| crystal | symmetry | theory | result |
|---|---|---|---|
| SnSi7C4Ge4 | P3m1 | GFN1-xTB (tight binding) | cell volume 271.2 Å³; number of formula units Z 1; volume per atom 16.95 Å³ |
| TaRu2Co | Pmm2 | hybrid DFT (HSE06) | unit cell volume 107.6 Å³; number of formula units Z 2 |
| ordered GaTe0.5Se0.5 | P-6m2 | r²SCAN+D3(BJ) | cell volume (8 atoms) 218.5 Å³ |
| ZnF2·4H2O | Pca2_1 | r²SCAN+rVV10 | volume of the unit cell 481.8 Å³; number of formula units Z 4 |